| formula | space group | method | remark | lattice thermal conductivity along the a axis at 300 K from the Boltzmann transport equation with r2SCAN+U [W/m·K] | b-axis lattice thermal conductivity κ$_l$ at T = 300 K from Boltzmann transport theory at the r²SCAN+U level [W/m·K] | lattice thermal conductivity along the c axis at 300 K (BTE, r2SCAN+U) [W/m·K] | lattice thermal conductivity along the most conductive direction at 300 K (BTE, r2SCAN+U) [W/m·K] | directionally averaged isotopically pure lattice thermal conductivity κ$_{lat}$ at 300 K from the Boltzmann transport equation with r²SCAN+U [W/m·K] |
|---|---|---|---|---|---|---|---|---|
| monoclinic Sr$_2$CoTeO$_6$ | P2$_1$/c | r²SCAN+U | without scattering by spins | 2.79 | 2.68 | 2.66 | 2.81 | 2.65 |